AgGaS₅Zn₃ (P1, No. 1), phosphorus incorporated on the sulfur sublattice / r2SCAN, against HSE06's band edges / deepest defect level measured from the nearest band edge 0.60 eV / EA − EV of the dopant 0.60 eV